Computed values

| crystal | symmetry | functional | fractional change in magnetic moment per fractional change in volume | bulk modulus of elasticity [GPa] |
|---|---|---|---|---|
| Ba₇Fe(BO₃)₆ | R-3 | r²SCAN+U | 0.34 | 64.6 |
| Sc2CoAuC | P4/mmm | r2SCAN meta-GGA | 2.98 | 133 |
| magnesium manganese selenide MgMn₂Se₄ | Fd-3m | r2SCAN meta-GGA | 0.46 | 61.4 |
| barium copper manganese telluride BaCuMnTe₃ | Cmcm | r²SCAN+rVV10 | 0.34 | 41.6 |